tetragonal MgTaZn2 (P4/mmm) was studied in r2SCAN meta-GGA, where its real permittivity ε′ at 633 nm equals 4.7 and its imaginary permittivity ε″ at 633 nm equals 20.

cubic BaBiN3 (Pm-3m) (keeping the BaBiO3 lattice) was studied in r2SCAN meta-GGA, where its K0 equals 100 GPa.